AsSe (space group Pbcn) by HSE -> computed energy gap 0.73 eV; vs experiment: AsSe (amorphous): optical gap 1.55 eV (298 K, photon energy where absorption coefficient is about 8 cm-1, optical transmission)
GaCuI3Br (space group P1) by r2SCAN+rVV10 -> maximum phonon frequency 254 cm^-1, highest longitudinal-optic mode frequency at the Brillouin zone centre 254 cm^-1, average phonon frequency ⟨ω⟩ 107 cm^-1, Debye temperature from the mean lattice vibrational frequency 206 K, maximum phonon gap 58 cm^-1, zero-point energy correction 19.9 meV/atom
CdCu2GeTe2S2 (space group C2), negative charge carriers (e⁻) by HSE06+SOC -> maximum power factor divided by relaxation time at 300 K 4.0 ×10¹⁰ W/(m K² s), maximum power factor divided by relaxation time at 600 K 13 ×10¹⁰ W/(m K² s), maximum power factor divided by relaxation time at 900 K 22 ×10¹⁰ W/(m K² s)
C12H8Cl2CuN4 (space group P21/c) by r2SCAN+rVV10 -> energy separation to the next valence band of the same spin 0.00 eV